Calculated properties

Formula; Space group; Case; Method; Remark; Result
CaMg2Ag (001) surface; Cmcm, no. 63; Mg termination above CaAg; r2SCAN; -; Δz of surface Mg (positive away from the slab center) -0.14 Å
C; Fd-3m; B on C's site next to S on C's site; HSE06; -; "net spin moment at charge +1 0 μ_B; net spin moment at charge 0 1 μ_B; net spin moment at charge -1 0 μ_B"
Tl2SBr6; Fm-3m, no. 225; -; PBEsol; doubtful; directional harmonic mean hole mass ⟨1/mh*⟩⁻¹ 0.977 m_e
YAuF6; P422, no. 89; -; r2SCAN; -; volume 14.6 Å³ per atom